Simulation summary

When the (001) surface of CaBe2N2 [#140] is calculated with r²SCAN+rVV10, the valence band maximum below the vacuum level is 2.1 eV. When the (001) surface of wolframite-type MgMoO4 (thickness t = 7.3 Å) is calculated with LDA, the valence band maximum below the vacuum level is 7.6 eV. When the (10-12) surface of YAl3Cl12 [#151] (Cl-terminated, with Cl and 2 Cl beneath, from the bulk band edges) is calculated with r²SCAN+rVV10, the valence band maximum below the vacuum level is 8.2 eV. We ran r2SCAN on the (100) surface of SnB2S4 [#14] (S-terminated, with Sn beneath, from the bulk band edges) and found that its valence band maximum below the vacuum level is 5.8 eV. We ran HSE06 on the (010) surface of Sr2YInS5 [Cmc21] (ending in S over In, from the bulk band edges) and found that its valence band maximum below the vacuum level is 6.8 eV. When the (010) surface of Ba2ZnP2 [#72] is calculated with r²SCAN+rVV10, the valence band maximum below the vacuum level is 2.6 eV. We ran HSE06 on the (001) surface of LaCuOTe [#129] (terminated by half a plane of Cu, with Te beneath, from the bulk band edges) and found that its valence band maximum below the vacuum level is 5.3 eV. We ran HSE06 on the (001) surface of Sr2TaMoO6 [I4/m] (ending in Sr2O2 over TaMoO4, from the bulk band edges) and found that its valence band maximum below the vacuum level is 2.3 eV. When the (111) surface of BaGa2B2O7 [#63] (terminated by half a plane of O, with GaB, O, O, half a plane of O and BO beneath, from the bulk band edges) is calculated with r2SCAN, the valence band maximum below the vacuum level is 7.8 eV. We ran HISS on the (110) surface of HgZnSSe [#17] (thickness t = 8.1 Å) and found that its valence band maximum below the vacuum level is 6.5 eV. When the (10-1) surface of Nb12WO33 [C2] (ending in O over half a plane of Nb, half a plane of O, O (out of 3 O), half a plane of Nb, 2 O (out of 3 O), half a plane of O, half a plane of Nb and O, from the bulk band edges) is calculated with r2SCAN, the valence band maximum below the vacuum level is 6.7 eV. We ran HSE06 on the (100) surface of Rb3AuI2 [I4/mmm] (10.2 Å film) and found that its valence band maximum below the vacuum level is 5.1 eV. When the (001) surface of CuCrHfS4 [#74] (Hf2S4-terminated, with Cu beneath, from the bulk band edges) is calculated with r2SCAN, the valence band maximum below the vacuum level is 5.4 eV. We ran HSE06 on the (010) surface of C14H16CdN2O6S [#15] (terminated by 2 H (out of H2S), with 2 C (out of C6H4O4), 2 H, half a plane of C, 2 H, C4H4O4 (out of C6H4O4), S (out of H2S) and C2N2 beneath, from the bulk band edges) and found that its valence band maximum below the vacuum level is 5.3 eV. When the (001) surface of CaBiO(PO4) [#2] (O-terminated, with Bi beneath, from the bulk band edges) is calculated with r2SCAN, the valence band maximum below the vacuum level is 6.0 eV. When the (011) surface of CuAlTeSe [#24] (Te-terminated, with Al beneath, from the bulk band edges) is calculated with r2SCAN, the valence band maximum below the vacuum level is 5.1 eV. When the (111) surface of Ba2SmNbO6 [#225] (terminated by half a plane of Sm, with Ba beneath, from the bulk band edges) is calculated with HSE06 (remark: 4f levels left out), the valence band maximum below the vacuum level is 3.8 eV. We ran r²SCAN+rVV10 on the (001) surface of C12H6KN4O2S [#11] (H-terminated, with H and C beneath, from the bulk band edges) and found that its valence band maximum below the vacuum level is 3.9 eV. We ran HSE06 on the (210) surface of CdZn3S4 [#215] (terminated by half a plane of Zn, with S, Zn (out of CdZn) and S beneath, from the bulk band edges) and found that its valence band maximum below the vacuum level is 6.5 eV. When the (100) surface of Sr2AgIrO6 [P-1] (ending in O over O and O, from the bulk band edges) is calculated with HSE06, the valence band maximum below the vacuum level is 6.1 eV. We ran HSE06 on the (1-11) surface of Bi14MoO24 [#1] (BiO-terminated, with Bi2O2 beneath, from the bulk band edges) and found that its valence band maximum below the vacuum level is 5.8 eV. When the (110) surface of BaAg2SiSe2Te2 [#42] (thickness t = 3.6 Å) is calculated with rMS-RPBEl, the valence band maximum below the vacuum level is 5.2 eV. We ran HSE06 on the (331) surface of antifluorite Li2Se [#225] (Li-terminated, with Se beneath, from the bulk band edges) and found that its valence band maximum below the vacuum level is 5.6 eV. We ran HSE06 on the (110) surface of Ag5SiO4 [#58] (terminated by 2 O (out of Ag2O2), with 2 Ag (out of Ag2O2) and Si beneath, from the bulk band edges) and found that its valence band maximum below the vacuum level is 6.7 eV.